{"formula": "Ba3CaCo2Na2N2", "sg": "Fmmm", "xc": "r²SCAN", "conventional cell volume [Å³]": 950.6, "number of formula units Z": 4}
{"formula": "vanadium germanide (V₃Ge)", "sg": "Pm3̄m", "xc": "PET-OMat-S (machine-learned potential)", "conventional cell volume (Z = 1) [Å³]": 54.69}
{"formula": "nickel aluminum germanide (NiAlGe)", "sg": "F4̄3m", "xc": "GGA-PBEsol", "conventional cell volume [Å³]": 174.2, "number of formula units Z": 4}
{"formula": "barium magnesium antimonide (BaMg₂Sb₂)", "sg": "P3̄m1", "xc": "r²SCAN+rVV10", "conventional cell volume [Å³]": 160.7, "number of formula units Z": 1}
{"formula": "CuFeO₅As", "sg": "C2/c", "xc": "r²SCAN+U", "conventional cell volume [Å³]": 368.3, "number of atoms in the cell": 32}
{"formula": "MnLi₂TeO₆", "sg": "C2", "xc": "GGA-PBEsol", "conventional cell volume [Å³]": 214.7, "number of formula units Z": 2, "volume per atom [Å³]": 10.74}
{"formula": "SnPtSe4", "sg": "C2/m", "xc": "rev-vdW-DF2", "conventional cell volume (12 atoms) [Å³]": 285.5}
{"formula": "EuAl₃B₄O₁₂", "sg": "C2", "xc": "r²SCAN", "conventional cell volume (Z = 2) [Å³]": 364.0}
{"formula": "K3YF6", "sg": "P21/c", "xc": "r²SCAN", "conventional cell volume [Å³]": 370.0, "number of atoms in the cell": 20}
{"formula": "strontium calcium magnesium silicide (SrCaMgSi₇)", "sg": "P4̄m2", "xc": "PET-OMat-S (machine-learned potential)", "conventional cell volume (Z = 2) [Å³]": 402.2}
{"formula": "potassium strontium zirconium oxide (KSrZr₂O₆)", "sg": "P4/mmm", "xc": "OFR2", "conventional cell volume (Z = 1) [Å³]": 143.2}
{"formula": "calcium tin sulfide (CaSnS₃)", "sg": "Cmcm", "xc": "r²SCAN", "conventional cell volume (20 atoms) [Å³]": 433.8}